Computed values

Crystal & Space group & Theory & Result \\
\hline
Bi$_3$SbSeTe$_5$ & No. 8 & PBE+D3(BJ) & unit-cell volume 640.9 Å³; number of formula units Z 2 \\
Zr$_2$MgAs$_3$Cl & No. 123 & AM05 & unit-cell volume 151.7 Å³; number of formula units Z 1 \\
Sr$_2$AsCl & No. 166 & r2SCAN & unit-cell volume (hexagonal axes) 375.7 Å³; number of formula units Z 3; volume per atom 31.30 Å³ \\
InBiS$_3$ & No. 11 & r2SCAN & unit-cell volume 257.1 Å³; number of formula units Z 2; volume per atom 25.71 Å³ \\
lutetium monosulfide & No. 194 & r2SCAN & unit-cell volume (8 atoms) 156.5 Å³; volume per atom 19.56 Å³ \\
Au2Cu2InSn & I4mm & PBE & unit-cell volume 224.0 Å³; number of atoms in the cell 12 \\
Rh$_2$CaP$_2$ & No. 139 & r2SCAN & unit-cell volume 155.6 Å³; number of atoms in the cell 10 \\
Pt$_3$MgO$_8$ & No. 166 & r2SCAN+D3(BJ)-ATM & unit-cell volume (hexagonal axes) 424.5 Å³; number of atoms in the cell 36 \\
CrB-type tantalum monoboride & - & PBEsol & unit-cell volume (Z = 4) 88.80 Å³; volume per atom 11.10 Å³ \\
Eu10Ru6Ga3Al & R3 & PBE+U & unit-cell volume (hexagonal axes) 1524 Å³; number of formula units Z 3; volume per atom 25.40 Å³ \\
FeK$_3$Te$_2$O$_9$ & No. 2 & r2SCAN & unit-cell volume (30 atoms) 450.3 Å³ \\
PbSnGe$_7$Si & No. 8 & HSE06 & unit-cell volume 505.0 Å³; number of formula units Z 2 \\
Zn6Te5Se & P-4m2 & PET-OMAD-S (machine-learned potential) & unit-cell volume (Z = 1) 324.3 Å³; volume per atom 27.03 Å³ \\
PdVTi$_2$ & No. 131 & r2SCAN & unit-cell volume (8 atoms) 122.7 Å³; volume per atom 15.34 Å³ \\
FeMnMg$_6$O$_8$ & No. 123 & r2SCAN+U & unit-cell volume 155.5 Å³; number of atoms in the cell 16 \\
Ga$_2$Zn$_2$La$_2$Sr & No. 166 & r2SCAN & unit-cell volume (hexagonal axes, 21 atoms) 522.5 Å³; volume per atom 24.88 Å³ \\
Ga$_3$P$_2$As & No. 156 & LDA & unit-cell volume (Z = 1) 122.1 Å³ \\
Al$_2$GaN$_3$ & No. 119 & LDA & unit-cell volume 126.1 Å³; number of formula units Z 2 \\
delta-hafnium nitride & - & LDA & unit-cell volume 89.16 Å³; number of formula units Z 4 \\
Ga$_2$ZnAgLa & No. 22 & GAM & unit-cell volume (20 atoms) 428.0 Å³; volume per atom 21.40 Å³ \\
InCd$_2$AgS$_4$ & No. 10 & HSE06+D3 & unit-cell volume (Z = 2) 370.4 Å³; volume per atom 23.15 Å³ \\
HfW & P4/mmm & AM05 & unit-cell volume 36.35 Å³; number of atoms in the cell 2; volume per atom 18.17 Å³ \\
Pt$_3$P$_2$ & No. 72 & r2SCAN & unit-cell volume 310.4 Å³; number of formula units Z 4; volume per atom 15.52 Å³ \\
Cs6O2ClBr & Cmmm & MACE-MPA-0 (machine-learned potential) & unit-cell volume 766.8 Å³; number of formula units Z 2 \\
Ge7Se6Br2 & R3m & r2SCAN+rVV10 & unit-cell volume (hexagonal axes, 45 atoms) 1190 Å³; volume per atom 26.44 Å³ \\
CoLaC$_2$ & No. 38 & SevenNet-l3i5 (machine-learned potential) & unit-cell volume 109.7 Å³; number of atoms in the cell 8; volume per atom 13.72 Å³ \\
SnSi$_4$C$_3$Ge$_2$ & No. 156 & rev-vdW-DF2 & unit-cell volume 149.2 Å³; number of formula units Z 1; volume per atom 14.92 Å³ \\
ZrHfY$_4$N$_6$ & No. 12 & r2SCAN & unit-cell volume 324.2 Å³; number of formula units Z 2 \\
TiSc$_2$O$_5$ & No. 36 & r2SCANh & unit-cell volume 396.8 Å³; number of atoms in the cell 32 \\
TlAlPo2 & I4/mcm & r2SCAN & unit-cell volume (Z = 4) 543.8 Å³ \\
Fe2VTe3 & P21/m & r2SCAN+rVV10 & unit-cell volume (12 atoms) 292.3 Å³; volume per atom 24.36 Å³ \\
cesium aluminum molybdate & No. 164 & SevenNet-l3i5 (machine-learned potential) & unit-cell volume (12 atoms) 234.5 Å³ \\